{"compound": "Zn2PdAgTi8", "space_group": "I4/mmm", "method": "PET-OMat-S (machine-learned potential)", "transverse speed of sound in a polycrystal [km/s]": 2.728, "elastic Debye temperature [K]": 356.9}